At the r2SCAN shifted to the HSE06 gap level, monoclinic Ho₄N₂S₃ (C2/m) (remark: 4f levels left out) shows a calculated absorption onset energy minus bandgap of 0.95 eV, a lowest photon energy with direct absorption coefficient α_dir ≥ 10 μm⁻¹ of 3.57 eV, a linear absorption coefficient (direct transitions, 589 nm) of 0.00 per μm and an ideal solar conversion efficiency of a 0.5 micron thick PV cell without phonon-assisted absorption of 4.6 %.